With r2SCAN+U+rVV10, we obtain for trirutile iron tellurate a formation energy from the elements of -1.52 eV/atom.

Calculations on InY<sub>3</sub>Sb<sub>4</sub>O<sub>16</sub> [P2/c] with HSE06 yield a formation energy from the elements of -2.21 eV/atom.

Calculations on SnTiO<sub>3</sub> [R3m] with r2SCAN+rVV10 yield a formation energy from the elements of -2.52 eV/atom.

Calculations on In<sub>2</sub>Au [Fm-3m] with PBEsol yield a formation energy from the elements of -0.25 eV/atom. Experimentally, it has a formation enthalpy of -18 kcal/mol (298.15 K).

Calculations on Mg2VF6 [P42/mnm] with r2SCAN yield a formation energy from the elements of -3.57 eV/atom.

Calculations on beta-molybdenum digermanide [I4/mmm] (NSP calculation) with r2SCAN yield a formation energy from the elements of -0.10 eV/atom.

Calculations on ScNiGa [P-62m] with r2SCAN yield a formation energy from the elements of -0.67 eV/atom.

Calculations on La3SnC [Pm-3m] with r2SCAN+rVV10 yield a formation energy from the elements of -0.63 eV/atom.

Calculations on CaSSe<sub>4</sub> [Cmcm] with r2SCAN yield a formation energy from the elements of -0.55 eV/atom.

With r2SCAN+rVV10, we obtain for Hf<sub>3</sub>Rb<sub>2</sub>O<sub>7</sub> [P2/m] a formation energy from the elements of -3.26 eV/atom.

With r2SCAN, we obtain for Ba4Sb2O [Cmcm] a formation energy from the elements of -1.79 eV/atom.

Calculations on NaAsS<sub>2</sub> [C2/c] with PBEsol yield a formation energy from the elements of -0.61 eV/atom.

With r2SCAN+rVV10, we obtain for Zn2As2O7 [C2/m] a formation energy from the elements of -1.52 eV/atom.

Calculations on silica (SiO<sub>2</sub>) [I-4] with r2SCAN yield a formation energy from the elements of -2.89 eV/atom. Experimentally, SiO2 (phase not stated) has a formation enthalpy of -910.9 kJ/mol, or -3.147 eV/atom (298.15 K, solid).

With HSEsol, we obtain for MoSI [F-43m] a formation energy from the elements of -0.77 eV/atom.

With r2SCANh, we obtain for Sr4Lu6O13 [P21/m] a formation energy from the elements of -3.56 eV/atom.

With PBE, we obtain for MgNd<sub>3</sub> [Fm-3m] a formation energy from the elements of 0.05 eV/atom.

With PBE, we obtain for RbAsO2 [Pbcm] a formation energy from the elements of -1.51 eV/atom.

Calculations on Ag2BeSiO4 [I-4] with PBEsol yield a formation energy from the elements of -1.76 eV/atom.

With SevenNet-0 (machine-learned potential), we obtain for B<sub>2</sub>NP [I-42d] a formation energy from the elements of -0.31 eV/atom.

Calculations on GaAl2AsSe3 [Cm] with r2SCAN+rVV10 yield a formation energy from the elements of -0.79 eV/atom.

Calculations on SrCd2Sb2 [P-3m1] with r2SCAN yield a formation energy from the elements of -0.65 eV/atom.

Calculations on Co<sub>4</sub>Ge<sub>2</sub>P<sub>7</sub>S<sub>3</sub> [P1] with r2SCAN yield a formation energy from the elements of -0.38 eV/atom.

With r2SCAN+rVV10, we obtain for rubidium nickel chloride (RbNiCl<sub>3</sub>) [Pm-3m] a formation energy from the elements of -1.60 eV/atom.